Simulation summary

Crystal; Space group; Method; Result
Ag2SnGeBr6; R3; r²SCAN+rVV10; "normalized first moment of the occupied Ge 4s projected density of states about the VBM -6.54 eV; per-atom electron population of the occupied Ge(4p) states 1.7; per-atom electron population of the occupied Br(4p) states 5.4; normalized first moment of the occupied Br 4p projected density of states about the VBM -2.70 eV"
rhombohedral CdI8K3Tl3; R-3m; r²SCAN+rVV10; "normalized first moment of the occupied Cd 4d projected density of states about the VBM -7.85 eV; per-atom electron population of the occupied I(5p) states 5.5; normalized first moment of the occupied I 5p projected density of states about the VBM -1.35 eV"
trigonal AgAs2InSe6; P-31c; r²SCAN+rVV10; "normalized first moment of the occupied As 4s projected density of states about the VBM -12.59 eV; per-atom electron population of the occupied As(4p) states 3.0; per-atom electron population of the occupied Se(4p) states 4.4; normalized first moment of the occupied Se 4p projected density of states about the VBM -2.68 eV"
trigonal Bi2CeLi3; P-3m1; r²SCAN; normalized first moment of the occupied Bi 6p projected density of states about the VBM -1.87 eV